Computed values

compound; symmetry; theory; volume [Å³/atom]
Te3Se3; R3, rhombohedral; r²SCAN+rVV10; 30.4
Ba2PtH4; Pmmn, orthorhombic; r²SCAN+rVV10; 18.5
Cu2VTe3Se; Cm; rev-vdW-DF2; 26.3
LaNiC; P4_2/mmc, tetragonal; r²SCAN; 17.3
La2ZnNiS6; P212121; r²SCAN+rVV10; 20.8
Fr2UF7; C2/c, monoclinic; r²SCAN+U; 19.2
Sr2Au6Ge3; P-62m, hexagonal; r²SCAN; 21.8
CaAu2Al4Si; P4/nmm, tetragonal; r²SCAN; 18.8